{"compound": "CaV2S4", "space_group": "Pnma", "method": "DFT (r2SCAN)", "total magnetic moment per atom [μB per atom]": 0.57}
{"compound": "MgCd2Zn5Te8", "space_group": "P3m1", "method": "AK13", "average electron effective mass [mₑ]": 0.20}
{"compound": "LiCeGe2", "space_group": "Pnma", "method": "DFT (r2SCAN)", "bulk modulus B_0 [GPa]": 57}
{"compound": "YNiAuSi2", "space_group": "I-4m2", "method": "DFT (r2SCAN)", "remark": "metallic, and in good metals electrons carry most of the heat", "B/G": 2.18, "longitudinal speed of sound [km/s]": 5.26, "S-wave velocity V_S [km/s]": 2.81, "mean sound velocity v_m [km/s]": 3.14, "θ_D [K]": 367, "glass limit of κ_lat [W m-1 K-1]": 0.93}
{"compound": "MgSO4", "space_group": "Cmcm", "system": "Sc on the Mg site", "method": "r2SCAN with HSE06 band edges", "(-/+) thermodynamic transition level above the valence band edge [eV]": 5.29, "(-/+) thermodynamic transition level below the conduction band edge [eV]": 2.50, "(3-/-) thermodynamic transition level above the valence band edge [eV]": 7.18, "(3-/-) thermodynamic transition level below the conduction band edge [eV]": 0.61}
{"compound": "CrIrI6", "space_group": "C2", "method": "r2SCAN+U+rVV10", "distance to the convex hull [meV atom⁻¹]": 11, "theoretical density [g cm⁻³]": 6.21, "SOC-corrected formation energy [eV per atom]": -0.351}
{"compound": "SrMg4Sn2", "space_group": "P42/mnm", "method": "DFT (r2SCAN)", "formation enthalpy [eV per atom]": -0.38}
{"compound": "TlGaSnSe3", "space_group": "Cmcm", "method": "r2SCAN+rVV10", "electric field gradient (EFG) V_zz at thallium nuclei [×10²¹ V/m²]": -1.56, "electric field gradient (EFG) V_zz at gallium nuclei [×10²¹ V/m²]": -6.58, "EFG asymmetry (Ga)": 0.45, "magnitude of the Ga quadrupole coupling constant [MHz]": 27.2, "highest NQR transition frequency for Ga [MHz]": 14.1}
{"compound": "Ni2Cu4Al", "space_group": "R3m", "system": "-2.4% biaxial strain parallel to (0001)", "method": "HSE03", "remark": "doubtful", "degree of spin polarisation around E_F [%]": -18.05}
{"compound": "CaIn2Sb2", "space_group": "R-3m", "method": "r2SCAN+rVV10", "indium 5s occupation number per atom": 1.1, "indium 5s band centre (filled states only, Fermi level at zero) [eV]": -6.38, "indium 5p occupation number per atom": 1.8, "antimony 5s occupation number per atom": 1.6, "antimony 5s band centre (filled states only, Fermi level at zero) [eV]": -9.88, "antimony 5p occupation number per atom": 4.0}
{"compound": "Na3Sr2TaS6", "space_group": "C2/m", "method": "DFT (r2SCAN)", "average electron effective mass [mₑ]": 1.20}
{"compound": "SrSn2As2", "space_group": "R-3m", "method": "r2SCAN+rVV10", "elastic stiffness constant C11 [GPa]": 108, "elastic stiffness constant C12 [GPa]": 27.1, "elastic stiffness constant C13 [GPa]": 27.7, "elastic stiffness constant C33 [GPa]": 63.7, "elastic stiffness constant C44 [GPa]": 46.1, "elastic stiffness constant C14 [GPa]": -19.8}
{"compound": "IrCu3", "space_group": "R-3m", "system": "(01-15) surface", "method": "DFT (r2SCAN)", "surface energy σ [J m⁻²]": 1.83}
{"compound": "NdOsH5", "space_group": "Cmcm", "method": "DFT (r2SCAN)", "atomic volume [Å^3/atom]": 9.4}
{"compound": "Bi3Al5O12", "space_group": "Ia-3d", "method": "DFT (r2SCAN)", "Bi RMS displacement per axis at 0 K [Å]": 0.033, "Al RMS displacement per axis at 0 K [Å]": 0.043, "O RMS displacement per axis at 0 K [Å]": 0.054}
{"compound": "Li3B2", "space_group": "R-3m", "method": "r2SCAN+rVV10", "total magnetic moment per atom [μB per atom]": 0.00}
{"compound": "LiFeP", "space_group": "P4/nmm", "method": "rev-vdW-DF2", "atomic volume [Å^3/atom]": 13.1}
{"compound": "Li2EuGeS4", "space_group": "I-42m", "method": "vdW-DF3-opt2", "formation enthalpy [eV per atom]": -1.31}
{"compound": "LiZn2InO4", "space_group": "I-42m", "method": "DFT (r2SCAN)", "formation enthalpy [eV per atom]": -1.77}
{"compound": "film of Re(0001) on MgO(001) (rock salt structure)", "method": "r2SCAN+rVV10 with HSE06 band edges", "n-type barrier height [eV]": 3.87}
{"compound": "Ba2La2MnW2O12", "space_group": "R-3m", "method": "r2SCAN + SOC", "manganese orbital moment m_orb for S ∥ a [Bohr magnetons]": 0.011, "tungsten orbital moment m_orb for S ∥ a [Bohr magnetons]": -0.005}
{"compound": "MoNiB2", "space_group": "P21/m", "method": "DFT (r2SCAN)", "electric field gradient (EFG) V_zz at molybdenum nuclei [×10²¹ V/m²]": 6.39, "EFG asymmetry (Mo)": 0.85, "magnitude of the Mo quadrupole coupling constant [MHz]": 3.40, "highest NQR transition frequency for Mo [MHz]": 0.921, "electric field gradient (EFG) V_zz at nickel nuclei [×10²¹ V/m²]": 1.23, "EFG asymmetry (Ni)": 0.73}
{"compound": "ScZn4Ga", "space_group": "P6/mmm", "method": "DFT (r2SCAN)", "gallium 4p occupation number per atom": 3.2, "gallium 4p band centre (filled states only, Fermi level at zero) [eV]": -3.36}
{"compound": "TiWMo2Si8", "space_group": "P4/mmm", "system": "neutral W-site vacancy, 48-site supercell", "method": "DFT (r2SCAN)", "avg. 1NN radial relaxation around the defect (+ outward, − inward) [Å]": -0.041, "displacement d_max of the most displaced host atom [Å]": 0.056}
{"compound": "Zr3AlC2 MAX phase", "space_group": "P63/mmc", "system": "p-type carriers", "method": "r2SCAN + SOC", "remark": "The undoped crystal's own electrons and holes change the coefficient by 10 μV/K or more up to 10²¹ per cm³ at 300 K, up to 10²¹ at 600 K and up to 10²¹ at 900 K, and the second set's often at heavier doping and lower temperature too. Those values hang on the overlap, and on giving electrons and holes the same relaxation time. r2SCAN can close a real gap. HSE06 gives these bands no gap", "Seebeck coefficient at 600 K and a carrier concentration of 1e+18 cm⁻³ [uV/K]": 13, "Seebeck coefficient at 600 K and a carrier concentration of 1e+19 cm⁻³ [uV/K]": 13, "Seebeck coefficient at 600 K and a carrier concentration of 1e+20 cm⁻³ [uV/K]": 13, "Seebeck coefficient at 600 K and a carrier concentration of 1e+21 cm⁻³ [uV/K]": 14}
{"compound": "Ti6GeSi2", "space_group": "P-62m", "method": "DFT (r2SCAN)", "absorptive part of the interband relative permittivity at 0.5 eV": 32, "absorptive part of the interband relative permittivity at 0.75 eV": 26, "absorptive part of the interband relative permittivity at 1 eV": 34, "absorptive part of the interband relative permittivity at 1.25 eV": 40, "absorptive part of the interband relative permittivity at 1.5 eV": 34, "absorptive part of the interband relative permittivity at 2 eV": 16}
{"compound": "KLiMnCl6", "space_group": "P312", "method": "MACE-MPA-0 (machine-learned potential)", "atomic volume [Å^3/atom]": 28.2}
{"compound": "HfOsSi", "space_group": "P-62m", "method": "DFT (r2SCAN)", "wavelength of the dip in R(λ) [nm]": 630, "R at the reflectance dip [%]": 39}
{"compound": "Ti2Ni2Ga", "space_group": "P4/mbm", "method": "DFT (r2SCAN)", "400–700 nm absorption cross section per volume of a sphere in water in the small-particle limit [μm²/μm³]": 12, "700–1350 nm absorption cross section per volume of a sphere in water in the small-particle limit [μm²/μm³]": 4.2}
{"compound": "zinc-blende SiGe", "system": "pair made of Sn on the Ge site and a F interstitial defect, modeled as an ordered alloy", "method": "hybrid DFT (HSE06)", "remark": "Sn_Ge–F_i(0) may not be converged", "metastable (0/+) thermodynamic transition level above the valence band edge [eV]": 0.65, "metastable (0/+) thermodynamic transition level below the conduction band edge [eV]": 0.45, "metastable (-/0) thermodynamic transition level above the valence band edge [eV]": 0.12, "metastable (-/0) thermodynamic transition level below the conduction band edge [eV]": 0.98}
{"compound": "MgZn2S3", "space_group": "Cmc21", "method": "DFT (r2SCAN)", "average total dielectric constant (electronic + ionic)": 7.8, "average polar phonon energy [meV]": 45, "mean energy of the phonon modes ⟨E_ph⟩ [meV]": 28}
{"compound": "HfTiAu4", "space_group": "P4/mmm", "method": "DFT (r2SCAN)", "remark": "metallic, and in good metals electrons carry most of the heat", "B/G": 3.51, "longitudinal speed of sound [km/s]": 3.75, "S-wave velocity V_S [km/s]": 1.70, "mean sound velocity v_m [km/s]": 1.92, "θ_D [K]": 220, "glass limit of κ_lat [W m-1 K-1]": 0.59}